{"compound": "BiCa₃N", "space_group": "P6₃/mmc", "system": "600 K", "method": "r2SCAN+rVV10", "median MFP of heat-carrying phonons [nm]": 9.1, "median group velocity of heat-carrying phonons [km s⁻¹]": 2.9, "median heat-carrier lifetime [ps]": 2.4}
{"compound": "scheelite-type calcium molybdenum oxide", "space_group": "I4₁/a", "system": "Moᵢ", "method": "HSE06", "PL FWHM (300 K, electron capture, initial charge +3) [eV]": 0.65}
{"compound": "InNi₃N", "space_group": "Pm-3m", "method": "the RPA on formation and cohesion (on r2SCAN's orbitals)", "cohesive energy E_coh from ACFDT-RPA [eV per atom]": 4.10}
{"compound": "Pd₆GeSi₂", "space_group": "P-62m", "method": "r2SCAN", "imaginary part of the dielectric constant due to interband transitions at 3 eV": 13, "imaginary part of the dielectric constant due to interband transitions at 5 eV": 7.8}
{"compound": "B11 AuTi", "space_group": "P4/nmm", "system": "+1.6% strain applied along the [001] axis", "method": "HISS", "lowest Γ-point phonon frequency excluding acoustic modes (imaginary reported as negative) [cm-1]": 107.3}
{"compound": "CaFI on PdS2", "method": "r2SCAN+rVV10 with HSE06 band edges", "remark": "this method failed a lab check: barrier for holes", "band offset VBM(PdS₂) − VBM(CaFI) [eV]": 0.859}
{"compound": "Cu₂Ni₃Co₃", "space_group": "Pmn2₁", "system": "2/2 superlattice", "method": "PBEsol", "ρ [g/cc]": 9.379, "mean nearest-neighbor separation [Å]": 2.435, "unit-cell edge length a [Å]": 8.058, "unit-cell edge length b [Å]": 4.965, "lattice parameter c [Å]": 4.249, "average distance d_avg from Ni to the 12 nearest atoms [Å]": 2.466}
{"compound": "BaMgPdGa", "space_group": "R3m", "method": "r2SCAN", "reflectance at 450 nm [%]": 26, "reflectance at 550 nm [%]": 60, "reflectance at 633 nm [%]": 62, "reflectance at 650 nm [%]": 62}
{"compound": "Ga₂YLaO₆", "space_group": "Pmc2₁", "method": "r2SCAN", "phonon cutoff frequency [cm-1]": 695, "phonon band center [cm-1]": 328, "ΘD from the first moment of the phonon DOS [K]": 630, "largest gap in the vibrational density of states (VDOS) [cm-1]": 0, "phonon zero-point energy EZP [meV per atom]": 61.1, "constant-volume specific heat capacity at 298 K [J/(g K)]": 0.428}
{"compound": "BiSn₃Pt₄Ba₂", "space_group": "P-4m2", "method": "PBEsol", "lowest Γ-point phonon frequency excluding acoustic modes (imaginary reported as negative) [cm-1]": -48.85}
{"compound": "PuBiCaO₆", "space_group": "P-31c", "method": "r2SCAN shifted to the HSE06 gap", "long-wavelength index of refraction": 2.34, "ε∞": 5.48, "index of refraction at 589 nm": 2.54, "zero-frequency electronic birefringence Δn(0)": 0.327, "589 nm birefringence": 0.453, "direct absorption onset at α = 1 μm⁻¹ [eV]": 2.71}
{"compound": "ScBaSe₃", "space_group": "C2/m", "method": "HSE06", "calculated min. direct gap [eV]": 2.63, "calculated E_gap with SO coupling [eV]": 2.26}
{"compound": "indium gallium zinc oxide (InGaZnO₄)", "space_group": "P2/m", "system": "nearest-neighbor Mg_Zn–v_In pair, ordered alloy", "method": "HSE06", "remark": "the host may rearrange around Mg_Zn–v_In(0); Mg_Zn–v_In can rearrange into a lower defect; the host may rearrange around v_In(0)", "association energy (p-type limit, EF = Ev, positive if bound) [eV]": -0.25, "association energy (neutral pair from neutral constituents, positive if bound) [eV]": -0.25}
{"compound": "GaZn₃Ba₂", "space_group": "Cm", "method": "r2SCAN", "wavelength at the reflectance minimum [nm]": 500, "dip reflectivity R_dip [%]": 46}
{"compound": "Ce5AcN6", "space_group": "C2/m", "method": "r2SCAN", "plasma frequency ωp [eV]": 2.57, "root-mean-square Fermi velocity [×10⁵ m/s]": 2.17, "resistivity–mean free path product (ρλ) [×10⁻¹⁶ Ω m²]": 23.3, "min. plasma freq. [eV]": 2.49, "maximum plasma energy ħω_p [eV]": 2.63, "resistivity–mean free path product along the best axis [×10⁻¹⁶ Ω m²]": 22.1}
{"compound": "ErHo₂Rb₃Te₆", "space_group": "C2/m", "method": "r2SCAN+rVV10", "heat of formation [eV per atom]": -1.64}
{"compound": "distrontium germanide (Sr₂Ge)", "space_group": "P6₃/mmc", "method": "r2SCAN", "(ρλ)_max (worst transport axis) [×10⁻¹⁶ Ω m²]": 375}
{"compound": "CuAu(101)/X1 oxyorthosilicate-type La₂SiO₅(−101)", "method": "r2SCAN+rVV10 with HSE06 band edges", "electron Schottky barrier [eV]": 3.30}
{"compound": "CdSO₄·H₂O", "space_group": "P2₁/c", "system": "In_Cd", "method": "r2SCAN with HSE06 band edges", "free-to-bound emission linewidth at 300 K (hole capture in charge state -1) [eV]": 0.84}
{"compound": "Sn₄Ni₃", "space_group": "C2/m", "system": "+2.4% [010]/[100] shear strain", "method": "PBEsol", "lowest Γ-point phonon frequency excluding acoustic modes (imaginary reported as negative) [cm-1]": 95.90}
{"compound": "ordered Ga₁.₇₅Al₀.₂₅O₃", "space_group": "P-1", "system": "v_Ga×, Wyckoff 2i, x = 0.41, y = 0.41, z = 0.8, gallium-rich growth", "method": "r2SCAN", "unrelaxed formation energy E_f [eV]": 10.29, "change in net magnetic moment [μ_B]": 1}
{"compound": "NiAg₄F₇", "space_group": "P-1", "method": "r2SCAN+U", "heat of formation [eV per atom]": -1.47}
{"compound": "ordered Mg₀.₂₅Hg₀.₇₅Se₀.₇₅Te₀.₂₅", "space_group": "Pmm2", "method": "LDA", "mean atomic volume [Å3/atom]": 28.6}
{"compound": "GaFeF₆", "space_group": "R-3", "system": "(10-14) surface plane, top layer 2 F, then FeGaF₂", "method": "r2SCAN+U", "Fe magnetic moment (topmost sites, within atomic spheres) [μ_B]": 3.84}